We ran derived from HSE06, and from the study of self-trapping (r2SCAN+rVV10, with the carrier's self-interaction removed), with any spin-orbit correction on CsRb(SH)(SeH) (P2₁, No. 4) and found that its computed band gap, with any spin-orbit shift, less the depth of the self-trapped hole's level is 1.72 eV.

When K2(NO2)(NO3) (Pmn21) is calculated with derived from HSE06, and from the study of self-trapping (r2SCAN, with the carrier's self-interaction removed), with any spin-orbit correction, the computed band gap, with any spin-orbit shift, less the depth of the self-trapped hole's level is 1.14 eV.

When K₆In₂NHS₅ (P1, No. 1) is calculated with derived from HSE06, and from the study of self-trapping (r2SCAN+rVV10, with the carrier's self-interaction removed), with any spin-orbit correction, the computed band gap, with any spin-orbit shift, less the depth of the self-trapped hole's level is 1.92 eV.